| Compound | Symmetry | Functional | Result |
|---|---|---|---|
| Rb₂Te₃ | Immm | r2SCAN+rVV10 | volume of the conventional unit cell (10 atoms) 390.5 Å³ |
| Li₂MgB₄C₄ | C2/m | r2SCAN+rVV10 | unit cell volume (Z = 8) 741.0 Å³; volume per atom 8.420 Å³ |